DFT results

crystal & space group & case & method & result \\
\hline
Ag2MgGeSe4 & I-4 & interstitial Se & the study of a defect (r2SCAN+rVV10, against HSE06's band edges) & defect's formation energy in mid-gap, under the growth that favours it 1.10 eV; interstitial's formation energy in mid-gap, from its element 1.09 eV \\
zinc azide & P21/c & Ge replacing N & the study of a defect (r2SCAN+rVV10, against HSE06's band edges) & defect's formation energy in mid-gap, under the growth that favours it 3.55 eV \\
diamond (carbon) & - & Tl at a substitutional site & the study of a defect (r2SCAN, against HSE06's band edges) & defect's formation energy in mid-gap, under the growth that favours it 17.82 eV \\
Si2BAs & I-42d & interstitial O & the study of a defect (r2SCAN, against HSE06's band edges) & defect's formation energy in mid-gap, under the growth that favours it 2.24 eV; interstitial's formation energy in mid-gap, from its element -2.29 eV \\